Calculated properties

With r2SCAN meta-GGA, we obtain for GaAu6Ba2Ge in Immm a total DOS at the Fermi energy calculated with SOC of 0.30 per eV per atom.
With r2SCAN meta-GGA, we obtain for Zn2Au3Cu4 in P-1 a total DOS at the Fermi energy calculated with SOC of 0.28 per eV per atom.